Computed values

| compound | symmetry | theory | result |
|---|---|---|---|
| K2BaPu2O7 | I4/mmm | r²SCAN | conventional cell volume 412.3 Å³; number of formula units Z 2 |
| alpha-quartz SiO₂ | P3₂21 | PBEsol | conventional cell volume 116.2 Å³; number of formula units Z 3 |
| Mg₂SiGeN₄ | Pc | PET-MAD-S 1.6 (machine-learned potential) | conventional cell volume 178.9 Å³; number of formula units Z 2; volume per atom 11.18 Å³ |
| intermetallic Au₂Ag₇In₃ | Amm2 | PET-MAD-S 1.6 (machine-learned potential) | conventional cell volume (24 atoms) 453.5 Å³ |
| Ga₅BN₅P | Cm | r²SCAN | conventional cell volume (24 atoms) 280.5 Å³ |
| Ca3Rh2Bi3 | P4/mmm | r2SCAN+rVV10 | conventional cell volume (8 atoms) 211.4 Å³; volume per atom 26.42 Å³ |
| L11 PtCo | - | PET-OMat-S (machine-learned potential) | conventional cell volume (hexagonal axes, 6 atoms) 81.47 Å³; volume per atom 13.58 Å³ |
| gallium aluminum nitride Ga₂Al₅N₇ | C2/m | HSE06 | conventional cell volume (28 atoms) 238.6 Å³ |
| intermetallic TaMoRhPt | Pmmm | LDA | conventional cell volume 59.04 Å³; number of atoms in the cell 4 |
| silver indium gallium selenide Ag₃InGa₂Se₆ | C2/m | PET-OMAD-S (machine-learned potential) | conventional cell volume 488.1 Å³; number of atoms in the cell 24 |
| Lu₃SiC | Pm-3m | r²SCAN | conventional cell volume 99.30 Å³; number of formula units Z 1 |
| intermetallic Mg₃₅Ir | P-6m2 | r²SCAN | conventional cell volume (36 atoms) 779.0 Å³; volume per atom 21.64 Å³ |
| magnesium cadmium zinc selenide Mg₂CdZnSe₄ | P4mm | MACE-MPA-0 (machine-learned potential) | conventional cell volume 170.8 Å³; number of formula units Z 1; volume per atom 21.35 Å³ |
| intermetallic Ba₂AuCu | R3m | r²SCAN | conventional cell volume (hexagonal axes, Z = 3) 459.9 Å³ |
| intermetallic Zr₂V₃Cr | R-3m | AM05 | conventional cell volume (hexagonal axes, Z = 3) 282.5 Å³ |
| Ag2Cl | P-3m1 | LDA | conventional cell volume (3 atoms) 52.44 Å³ |
| lithium gold silicide LiAu₂Si | Fm-3m | HSE06 | conventional cell volume 241.2 Å³; number of formula units Z 4 |
| intermetallic Sc₂AuAl₃ | P3m1 | PET-MAD-S 1.6 (machine-learned potential) | conventional cell volume 111.0 Å³; number of formula units Z 1; volume per atom 18.50 Å³ |
| Ti6In6PN2 | C2/m | PBEsol | conventional cell volume (Z = 2) 518.1 Å³ |
| K2Li8TaNbO10 | P1 | PET-OMat-S (machine-learned potential) | conventional cell volume (22 atoms) 248.2 Å³; volume per atom 11.28 Å³ |
| B2 PdCa | - | PBEsol | conventional cell volume (Z = 1) 41.89 Å³; volume per atom 20.94 Å³ |
| FeRuOs4 | P-6m2 | r²SCAN | conventional cell volume 81.84 Å³; number of formula units Z 1 |
| intermetallic Nb₆CoRh | Pm-3 | PBEsol | conventional cell volume (8 atoms) 129.8 Å³; volume per atom 16.22 Å³ |
| gallium sulfide Ga₂S₃ | P-3m1 | HSE06+D3 | conventional cell volume 195.8 Å³; number of formula units Z 2; volume per atom 19.58 Å³ |